K3RbZnP2 (R3m) by HSE -> computed band gap 1.56 eV
Cs2PtI4Br2 (I4/mmm) by r2SCAN+rVV10 -> electron mass (in the ab plane) 0.34 m_e, electron mass (along c) 0.74 m_e
monoclinic Rb₂PuSnSe₄ (P2/m) by r2SCAN+rVV10 -> largest spin moment within a sphere 4.47 μB
Mg2GeO4 (Fd-3m) by HSE -> computed least direct gap 5.25 eV, density 4.39 g/cm³, energy above competing phases -14 meV/atom; vs experiment: density 4.389 g/cm³ (spinel, single crystal, 298 K); Mg2GeO4 (spinel, Fd-3m): optical gap 5.1 eV (film, spectroscopic ellipsometry)
tetragonal ZrTiPt₂Si₂ (P4̄m2), Zr_Ti×, 48-atom cell, μi = μi(pure element) by GGA-PBEsol -> formation energy -0.27 eV
Fe7Ni2 (P-3m1), interstitial H by r²SCAN -> binding energy of one added H atom -0.43 eV, volume that one added H atom takes up 2.8 Å³, change of the cell's net moment with one H atom added -0.25 μB, net moment lost on adding one H atom 0.25 μB
orthorhombic barium chloroiodide (BaICl) (Pnma) by r2SCAN+rVV10 -> electron mass (along b) 0.49 m_e, electron mass (along a) 0.49 m_e, electron mass (along c) 0.60 m_e
tetragonal AgGa₂ (P4/mmm) by r²SCAN -> states at the Fermi level 0.31 per eV per atom